First-principles data

We ran r²SCAN with HSE06 band edges on O on S's site in Ca2P2S6 (P21/c) (site 4e at 0.08 0.19 0.93, in the growth that favours it most) (remark: further charges may be stable) and found that its formation energy E_f of the defect with charge 0 for a Fermi level at the top of the valence band is 0.49 eV.
We ran r²SCAN+rVV10 on RhSr6N (C2/m, no. 12) and found that its product of resistivity and electron mean free path along the least favourable axis is 57.4 ×10⁻¹⁶ Ω m² and its charge-current spin polarization P_j is -18 %.
When Mg2YLa6 (Fmmm, no. 69) is calculated with r2SCAN, the crystallographic density D_x is 5.14 g/cc.
When Mg replacing Li (Mg_Li) in LiCl2 (P-1, no. 2) (on 1 of 8 sublattice sites) is calculated with LDA (remark: doubtful), the computed width of the largest electronic gap close to E_F is 1.807 eV.
When Sr2Pt (Fm-3m) is calculated with r2SCAN, the DOS(E_F) is 0.10 per eV per atom.
We ran PBEsol on Ga4Pt2CaSr (Amm2, no. 38) and found that its lowest zone-center optical phonon frequency (negative if imaginary) is 74.90 cm-1, its λ is 0.455 and its electron mean free path (EMFP) at 300 K is 6.134 nm.
We ran r2SCAN on IrMg2Ge2 (P4/mbm, no. 127) and found that its small-sphere absorption in water over the 400–700 nm range is 12 μm²/μm³ and its small-sphere absorption in water over the 700–1350 nm range is 5.9 μm²/μm³.
We ran r²SCAN+rVV10 on SrCa2Se3 (P-3m1) and found that its Pugh's ratio B/G is 1.48, its longitudinal speed of sound is 4.87 km/s, its S-wave velocity V_S is 2.90 km/s, its average sound velocity is 3.21 km/s, its Debye temperature is 318 K and its minimum lattice thermal conductivity κ_min is 0.66 W/m-K.
We ran r2SCAN on Bi2BaO6 (P-31m, no. 162) and found that its B_0 is 77 GPa.
We ran r2SCAN on Rh2ZnAl (Fm-3m) and found that its B_0 is 208 GPa.
When Ti2Fe2O7 (C2/m, no. 12) is calculated with r²SCAN+U, the B_0 is 208 GPa.
Experimentally, Cd3P2 (P42/nmc) has a = 8.746, c = 12.28 Å (tetragonal). We ran PBE on α-Cd3P2 (P42/nmc) and found that its unit-cell parameter a is 8.861 angstrom and its lattice constant c is 12.459 angstrom.
We ran r2SCAN on GaPdSc (Pnma, no. 62) and found that its vibrational contribution to the free energy at 50 K is 28 meV atom⁻¹, its vibrational contribution to the free energy at 100 K is 23 meV atom⁻¹, its vibrational contribution to the free energy at 200 K is 2 meV atom⁻¹, its vibrational contribution to the free energy at 298 K is -30 meV atom⁻¹, its vibrational contribution to the free energy at 600 K is -172 meV atom⁻¹ and its vibrational contribution to the free energy at 1000 K is -419 meV atom⁻¹.
When Cr3S4 (C2/m) is measured, the formation enthalpy is -0.8872 eV/atom (brezinaite, 298.15 K). When brezinaite (Cr3S4) is calculated with r2SCAN, the heat of formation is -1.02 eV/atom.
We ran r2SCAN on HfCa6O8 (Fm-3m, no. 225) and found that its m_e* (DOS) is 1.7 m₀, its CB effective density of states at 300 K is 5.4e+19 cm^-3, its CB1–CB2 separation is 0.00 eV, its m_h* is 3.8 m₀, its m*_DOS,h is 8.5 m₀ and its valence-band effective DOS at 300 K is 6.2e+20 cm^-3.
We ran r2SCAN on PtCaSr3O6 (R-3c, no. 167) and found that its shortest Pt–O distance is 2.05 angstrom, its shortest Ca–O distance is 2.34 angstrom and its shortest Sr–O distance is 2.54 angstrom.
We ran HSE06 on OsOBr2 (Immm, no. 71) and found that its computed smallest direct gap is 1.76 eV.
When AlPt4Sr2Ge3 (P-4m2, no. 115) is calculated with r2SCAN, the density of states at the Fermi energy including spin-orbit interaction is 0.52 per eV per atom.
When WTi2C2 (P4/mbm, no. 127) is calculated with PBEsol (remark: without LO-TO splitting), the highest optical phonon frequency at Γ is 638 cm-1.
We ran r²SCAN + SOC on C5H5N2NaO4 (P-1) and found that its σ/τ (undoped, best-conducting axis, 900 K) is 8.6e-05 ×10¹⁸ per Ω m s, its undoped electrical conductivity over relaxation time along the second principal axis at 900 K is 1.5e-05 ×10¹⁸ per Ω m s and its undoped electrical conductivity normalised by relaxation time τ (third principal axis, 900 K) is 2e-06 ×10¹⁸ per Ω m s.
We ran r2SCAN on Nb2Y5O12 (C2/m, no. 12) and found that its rms displacement of O along the a axis at 298 K is 0.080 angstrom, its root mean square displacement (RMSD) of O along the crystallographic b axis at 298 K is 0.075 angstrom and its O c-axis RMS displacement at 298 K is 0.080 angstrom.
We ran r2SCAN on BaPm2PdO5 (P4/mbm) (remark: 4f levels left out) and found that its energy above hull (E_hull) is 0.0 meV atom⁻¹ and its crystallographic density D_x is 7.66 g/cc.
We ran r²SCAN + SOC on Fr4O5Te (I4, no. 79) and found that its valence-band spin splitting is 3 meV and its SOC-induced conduction-band spin splitting is 0.00 meV.
We ran r²SCAN shifted to the HSE06 gap on MnLi2N2 (P-3m1, no. 164) and found that its computed absorption onset energy minus bandgap is 0.24 eV, its direct-transition absorption onset at α = 10 × 10⁴ cm⁻¹ is 2.42 eV, its optical absorption coefficient for vertical transitions at a wavelength of 589 nm is 0.030 per μm and its ideal solar cell efficiency for a 0.5 μm thick absorber with direct absorption only is 15.4 %.